At the EAM (force field) level, Ti₄TaAl₅ (P4/mmm) (remark: doubtful: it relaxed to a cell whose proportions differ from the given one's by over 8%) shows a cell volume of 174.6 Å³, a number of formula units Z of 1 and a volume per atom of 17.46 Å³.
According to DFT-PBEsol, BaLiTeF (P4/nmm) has a cell volume (Z = 2) of 190.4 Å³.
According to DFT (LDA), Ba₂O (P4/nmm) has a cell volume of 223.5 Å³ and a number of formula units Z of 2.
According to HSE06+D3, Ga4SeS3 (C2/m) has a cell volume of 734.4 Å³ and a number of formula units Z of 4.
At the DFT-r2SCAN level, InTe-I shows a cell volume (16 atoms) of 533.1 Å³ and a volume per atom of 33.32 Å³.
At the DFT-r2SCAN level, U3Al2Si3 (I4cm) shows a cell volume of 662.7 Å³ and a number of atoms in the cell of 32.
According to revTPSS, Pb₂O₃ (P2₁/c) has a cell volume (Z = 4) of 313.0 Å³.
At the r2SCAN+rVV10 level, K₂Ti₃O₇ (Aem2) shows a cell volume (Z = 4) of 985.0 Å³.
At the DFT-HSE06 level, Zr4GaN2S (P-6m2) shows a cell volume of 122.7 Å³ and a number of atoms in the cell of 8.
According to DFT-r2SCAN, Y₂BiN (P4/nmm) has a cell volume (8 atoms) of 187.4 Å³.
According to r2SCAN+rVV10, Rb₄Hg₃Sn₃F₁₈ (C2/m) has a cell volume of 944.7 Å³, a number of atoms in the cell of 56 and a volume per atom of 16.87 Å³.
At the rev-vdW-DF2 level, PtSeTe (P3m1) shows a cell volume (Z = 3) of 203.4 Å³.
At the mBEEF level, MgCuZn (Imma) shows a cell volume (12 atoms) of 177.9 Å³.
At the r2SCAN+rVV10 level, Mg₄NiRh (P6₂22) shows a cell volume of 311.8 Å³ and a number of formula units Z of 3.
At the DFT-PBEsol level, Zn₄HgSeTe₄ (P1) shows a cell volume of 279.4 Å³, a number of formula units Z of 1 and a volume per atom of 27.94 Å³.
At the DFT-r2SCAN level, MgGaAlO₄ (P4₁22) shows a cell volume (Z = 4) of 269.9 Å³.
According to DFT-r2SCAN, Rb2K2F5 (Cmce) has a cell volume of 694.4 Å³ and a number of formula units Z of 4.
At the DFT-r2SCAN level, La₂NiVO₆ (R-3) (remark: not the ground state) shows a cell volume (hexagonal axes, 30 atoms) of 353.6 Å³.
At the r2SCAN+U level, Na₃Fe₅O₉ (C2/c) shows a cell volume (Z = 4) of 858.8 Å³.
At the DFT-r2SCAN level, KSc₂Hf₃B₈O₂ (P-3m1) shows a cell volume (16 atoms) of 173.9 Å³.
At the DFT-PBEsol level, Hf3TaB8 (P6/mmm) shows a cell volume of 114.4 Å³ and a number of atoms in the cell of 12.
According to HSEsol+SOC, Pd₃InCu₂ (P-3m1) has a cell volume of 88.47 Å³ and a number of formula units Z of 1.
According to DFT-HSE06, Ca₂Ga₃ (Immm) has a cell volume (Z = 2) of 235.5 Å³.
According to DFT-PBEsol, In4Al3As6Sb (R3m) has a cell volume (hexagonal axes) of 1124 Å³ and a number of atoms in the cell of 42.
At the DFT-PBE level, B2 LuIr (Pm-3m) shows a cell volume of 38.06 Å³ and a number of atoms in the cell of 2.
At the DFT-PBEsol level, Zr₄GaSiC₂ (P-6m2) shows a cell volume of 129.7 Å³, a number of formula units Z of 1 and a volume per atom of 16.21 Å³.
At the r2SCAN+rVV10 level, K3IrSn12 (Fm-3) shows a cell volume of 2208 Å³ and a number of formula units Z of 4.
At the DFT-PBE level, EuBaHfTiO₆ (F-43m) shows a cell volume (40 atoms) of 538.4 Å³.
According to DFT-PBE, K₂CuSb (Cmcm) has a cell volume (Z = 4) of 532.0 Å³.
At the DFT-PBEsol level, RbLi₂AsCl₆ (R-3) shows a cell volume (hexagonal axes) of 799.6 Å³ and a number of formula units Z of 3.
According to DFT-PBEsol, NaLiTaNbO6 (R3) has a cell volume (hexagonal axes) of 358.6 Å³ and a number of formula units Z of 3.
At the PET-OMat-S (machine-learned potential) level, MgNi₂Si₃ (I4/mmm) shows a cell volume (24 atoms) of 344.2 Å³.